Computed values

compound	symmetry	system	method	remark	result
La7Ir3	#186	-	r²SCAN	-	nearest neighbours (La–Ir) 2.89 Å
Mg3TaPt4	#123	-	r²SCAN	-	states at Fermi level with spin-orbit coupling 0.36 per eV per atom; cohesive energy with spin-orbit coupling 4.97 eV/atom
Co2TiSi	Fm-3m	-	revPBE+D3	-	spin moment of Co 1.00 μB; spin moment of Ti 0.02 μB
CoNiRh4Ga2	P4/mmm	-	r²SCAN	-	electrons per atom (filled shells, Co 3d) 7.6; band centre from the Fermi level (filled shells, Co 3d) -2.16 eV; electrons per atom (filled shells, Ni 3d) 8.6; band centre from the Fermi level (filled shells, Ni 3d) -2.58 eV; electrons per atom (filled shells, Rh 4d) 8.4; band centre from the Fermi level (filled shells, Rh 4d) -2.75 eV
InBiSe2	#160	R3m atomic arrangement with 55% mixed pairs	r²SCAN	-	energy relative to the R3m order with 40% unlike pairs 27.88 meV/atom
ordered LiHf0.5Zr0.5ON	#123	-	r²SCAN	-	electron density of states mass 0.27 m_e; effective density of conduction states at 300 K 3.6e+18 per cm³; distance to the next conduction band 1.88 eV; hole mass 0.33 m_e; hole density of states mass 0.93 m_e; effective density of valence states at 300 K 2.2e+19 per cm³
Lu2Sc4TaO12	#1	-	MACE-MPA-0 (machine-learned potential)	-	transverse speed of sound in a polycrystal 3.274 km/s; elastic Debye temperature 473.5 K
AgPtSbO6	#163	-	r²SCAN	-	density 7.94 g/cm³
Mg5ZnO6	#12	Zn_Mg, 4g (0, 0.33, 0), in the defect's most favourable growth limit	r2SCAN with HSE06 band edges	-	formation energy with Fermi level in mid gap 0.28 eV
BaAu3Ge	I4mm	(100) surface, 7.1 Å film	HSE	-	density of states within about 0.2 eV of the Fermi level 0.355 states/eV per atom
wurtzite InP	#186	-0.8% strain applied along the [11-20] axis	GGA-PBEsol	-	energy relative to the unstrained cell 0.449 meV/atom; uniaxial stress, positive in tension -0.710 GPa
Cu3Au on amorphous HfSiO4	-	-	r2SCAN with HSE06 band edges	a learned potential made the glass; doubtful	hole barrier 4.325 eV
Rb2Np3ZrO12	#166	-	r²SCAN	-	electron mass (in the ab plane) 2.1 m_e
DyMg2Cu9	#194	-	r²SCAN	-	mean Bader basin volume (Dy) 16.2 Å³; mean Bader basin volume (Mg) 6.3 Å³; mean Bader basin volume (Cu) 15.7 Å³
Ca2RhNbO6	P21/c	at 600 K	r²SCAN	-	lattice thermal conductivity 4.0 W/(m K); isotopically pure lattice thermal conductivity 4.0 W/(m K); lattice thermal conductivity in 100 nm grains 3.3 W/(m K); lattice thermal diffusivity 1.2 mm²/s; isochoric heat capacity 3.30 MJ/(m³ K); heat capacity weighted anharmonic linewidth percent of frequency 4.1
hafnium disilicide/germanium(110) contact	-	-	r²SCAN	-	interface energy 0.84 J/m²
Hf3Rh2PdGaAl2	#38	-	r²SCAN	-	field gradient Vzz (Ga) 5.26 ×10²¹ V/m²; field gradient's asymmetry (Ga) 0.51; quadrupole coupling size (Ga) 21.8 MHz; highest NQR line (Ga) 11.3 MHz; field gradient Vzz (Al) 1.40 ×10²¹ V/m²; field gradient's asymmetry (Al) 0.47
NiCu2Al	P4/mmm	-	GGA-PBEsol	-	density of states within about 0.2 eV of the Fermi level 0.464 states/eV per atom; mean Fermi velocity 5.458 10⁵ m/s; shear modulus (Hill average) 65.18 GPa; Young's modulus (Hill average) 173.1 GPa; elastic constant C11 208.8 GPa; elastic constant C12 160.9 GPa
Rh3PdB2	#12	-	r²SCAN	-	field gradient Vzz (Pd) 0.59 ×10²¹ V/m²; field gradient's asymmetry (Pd) 0.82; quadrupole coupling size (Pd) 9.34 MHz; highest NQR line (Pd) 2.54 MHz
CsMnHfS3	Cmcm	-	r²SCAN	-	nearest neighbours (Mn–S) 2.32 Å; nearest neighbours (Hf–S) 2.61 Å; nearest neighbours (Cs–S) 3.49 Å
Y2NbRu3	#65	-	r²SCAN	-	absorption of a small sphere in water (400 to 700 nm) 11 μm²/μm³; absorption of a small sphere in water (700 to 1350 nm) 4.7 μm²/μm³
Al2SeS2	#109	-	r2SCAN+rVV10 and r2SCAN	-	electron Frohlich coupling 0.851; electron polaron binding 39 meV; electron polaron mass 0.44 m_e; hole Frohlich coupling 2.09; hole polaron binding 97 meV; hole polaron mass 3.4 m_e
Ca0.875Sr0.125V4O9	#85	random solid solution	r2SCAN+U	-	volume 12.4 Å³/atom
MgPd5Zn2	#139	-	r²SCAN	-	bulk modulus 149 GPa